Simulation summary

DFT-PBEsol predicts that columbium (Im-3m, cubic) has a unit cell volume (2 atoms) of 35.00 Å³.
B3PW91 gives BiLaNa<sub>2</sub>Se<sub>4</sub> (P2/m, monoclinic) a unit cell volume (Z = 1) of 224.8 Å³.
r2SCAN+rVV10 predicts that Cl<sub>2</sub>N<sub>2</sub>V (Immm, orthorhombic) has a unit cell volume (10 atoms) of 187.0 Å³ and a volume per atom of 18.70 Å³.
HISS gives Rh2Al2Ge (P-3m1) a unit cell volume (5 atoms) of 75.17 Å³.
hybrid DFT (HSE06) gives Bi<sub>14</sub>MoO<sub>24</sub> (P1, triclinic) a unit cell volume of 680.9 Å³ and a number of atoms in the cell of 39.
PBE+D3(BJ) gives In<sub>2</sub>P<sub>2</sub>SbSc (P-6m2, hexagonal) a unit cell volume (Z = 1) of 173.3 Å³ and a volume per atom of 28.88 Å³.
DFT (r2SCAN) predicts that Ta3Mn3C (I41md) has a unit cell volume (Z = 8) of 782.9 Å³ and a volume per atom of 13.98 Å³.
DFT-PBE gives Co<sub>3</sub>IrSi<sub>4</sub> (R3, rhombohedral) a unit cell volume (hexagonal axes) of 279.2 Å³, a number of formula units Z of 3 and a volume per atom of 11.63 Å³.
PBE+D3 predicts that Cu<sub>2</sub>S<sub>4</sub>SnTl<sub>2</sub> (Ibam, orthorhombic) (remark: D3 may have made this false) has a unit cell volume (36 atoms) of 851.4 Å³ and a volume per atom of 23.65 Å³.
DFT-PBE gives corundum-type Ti2O3 (R-3c) a unit cell volume (hexagonal axes) of 315.8 Å³ and a number of atoms in the cell of 30.
r2SCAN+rVV10 predicts that Al<sub>3</sub>Mo<sub>2</sub>Ni (R-3m, rhombohedral) has a unit cell volume (hexagonal axes) of 245.8 Å³ and a number of atoms in the cell of 18.
r2SCAN+rVV10 gives Cl<sub>7</sub>Pb<sub>2</sub>Tl (C2/m, monoclinic) a unit cell volume of 550.4 Å³ and a number of atoms in the cell of 20.